First-principles data

HSE06 predicts that Sn replacing Ga complexed with Ge replacing Ga in β-gallium oxide has an Eb (Ge_{Ga} (q = +1) + Sn_{Ga} (q = +1) -> (Ge_{Ga}–Sn_{Ga}) (q = +2), energy released on pairing) of -0.37 eV.

HSE06 predicts that an O interstitial defect complexed with O replacing N in β-silicon nitride (remark: the host may rearrange around O_i(-2)) has an Eb (O_{N} (q = +1) + Oᵢ (q = -2) -> (O_{N}–Oᵢ) (q = -1), energy released on pairing) of 3.35 eV.

HSE06 gives a H interstitial defect complexed with Hf replacing La in hexagonal lanthanum oxide (remark: a level of Hf_La–H_i(-2) may be missing) an Eb (Fermi level at the conduction band minimum, energy released on pairing) of -0.04 eV.

r2SCAN predicts that a P vacancy complexed with Si replacing In in InP (indium phosphide) has an Eb (Si_{In} (q = +1) + V_{P} (q = +2) -> (Si_{In}–V_{P}) (q = +3), energy released on pairing) of -0.60 eV, an Eb (Si_{In} (q = +1) + V_{P} (q = +1) -> (Si_{In}–V_{P}) (q = +2), energy released on pairing) of -0.62 eV, an Eb (Si_{In} (q = +1) + V_{P} (q = 0) -> (Si_{In}–V_{P}) (q = +1), energy released on pairing) of -0.04 eV and an Eb (Si_{In} (q = +1) + V_{P} (q = -1) -> (Si_{In}–V_{P}) (q = 0), energy released on pairing) of 0.09 eV.